Calculated properties

We ran HSE06 hybrid DFT on Hf on Ta's site in amorphous Ta2O5 (remark: this method failed its lab check; a learned potential made the glass) and found that its standard deviation of the (0/-1) trap level above E_V among sites is 0.21 eV.
We ran HSE06 hybrid DFT on the point defect Cl_i in Al42.86O42.86N14.29 glass (remark: this method failed its lab check in oxides; a learned potential made the glass; the carrier often lies away from the defect) and found that its standard deviation of the (+1/-1) trap level above E_V among sites is 0.58 eV.
We ran HSE06 hybrid DFT on the point defect Mo_Al in O62.5Al25Hf12.5 glass (remark: this method failed its lab check; a learned potential made the glass) and found that its standard deviation of the (+3/+2) trap level above E_V among sites is 0.38 eV, its standard deviation of the (+2/+1) trap level above E_V among sites is 0.30 eV, its standard deviation of the (+1/0) trap level above E_V among sites is 0.55 eV and its standard deviation of the (0/-1) trap level above E_V among sites is 0.29 eV.
We ran HSE06 hybrid DFT on the point defect Ga_Al in O60Al40 glass (remark: this method failed its lab check; a learned potential made the glass) and found that its standard deviation of the (+1/0) trap level above E_V among sites is 0.17 eV, its standard deviation of the (-1/-2) trap level above E_V among sites is 0.46 eV and its standard deviation of the (0/-2) trap level above E_V among sites is 0.40 eV.